Simulation summary

antiperovskite Sc3InB (Pm-3m); DFT-PBEsol; lowest optical phonon frequency at Γ (imaginary shown as negative) 116.7 cm⁻¹; α_V/3 (300 K) 9.062 ppm/K; Grüneisen parameter at 300 K 1.185; isobaric heat capacity at 300 K 114.85 J/(mol K); S_298.15 153.35 J/(mol K)